{"compound": "Nb₂O₆Sn", "space_group": "C2/c", "system": "substitutional nitrogen impurity at the oxygen site, 8f position, fractional coordinates 0.22, 0.06, 0.35, synthesis conditions most favouring the defect", "method": "r²SCAN with HSE06 band edges", "remark": "further charges may be stable", "formation energy (charge 0, Fermi level at VBM) [eV]": 2.52, "formation energy (charge -1, Fermi level at VBM) [eV]": 2.96}
{"compound": "Lu2Mo3O12", "space_group": "Pbcn", "system": "interstitial Mo, in the growth that favours it most", "method": "r²SCAN with HSE06 band edges", "formation energy (charge -1, Fermi level at VBM) [eV]": 10.50, "formation energy (charge -2, Fermi level at VBM) [eV]": 16.25}
{"compound": "Sc2S3", "space_group": "Fddd", "system": "S vacancy, site 16e at 0.37 0.12 0.12, in the growth that favours it most", "method": "r²SCAN with HSE06 band edges", "remark": "further charges may be stable", "formation energy (charge +2, Fermi level at VBM) [eV]": -1.27, "formation energy (charge +1, Fermi level at VBM) [eV]": 0.64, "formation energy (charge 0, Fermi level at VBM) [eV]": 2.61}
{"compound": "AuLaO", "space_group": "P4/nmm", "system": "substitutional chlorine impurity at the oxygen site, under the most favorable growth conditions for the defect", "method": "r²SCAN with HSE06 band edges", "remark": "The perfect crystal gains by a distortion that a defect or a carrier set off in another calculation, so it is probably unstable at 0 K, and these numbers are for the undistorted form", "formation energy (charge +1, Fermi level at VBM) [eV]": 1.47, "formation energy (charge 0, Fermi level at VBM) [eV]": 1.84}
{"compound": "Ge2SiO6", "space_group": "C2/c", "system": "F on O's site, site 8f at 0.1 0.17 0.16, in the growth that favours it most", "method": "r²SCAN with HSE06 band edges", "formation energy (charge +1, Fermi level at VBM) [eV]": -2.14, "formation energy (charge 0, Fermi level at VBM) [eV]": 1.46, "formation energy (charge -1, Fermi level at VBM) [eV]": 5.58}
{"compound": "CuBSe2", "space_group": "Pna21", "system": "interstitial Se, in the growth that favours it most", "method": "r²SCAN with HSE06 band edges", "formation energy (charge 0, Fermi level at VBM) [eV]": 3.44, "formation energy (charge -1, Fermi level at VBM) [eV]": 5.74, "formation energy (charge -2, Fermi level at VBM) [eV]": 7.30}
{"compound": "Ba₂GaInO₅", "space_group": "Imma", "system": "interstitial hydrogen, under the most favorable growth conditions for the defect", "method": "r²SCAN with HSE06 band edges", "formation energy (charge +1, Fermi level at VBM) [eV]": -0.96, "formation energy (charge -1, Fermi level at VBM) [eV]": 3.68}
{"compound": "CuAu-I ordered As₂GaIn", "system": "gallium on the indium site, under the most favorable growth conditions for the defect", "method": "r²SCAN+rVV10 with HSE06 band edges", "formation energy (charge 0, Fermi level at VBM) [eV]": -0.01}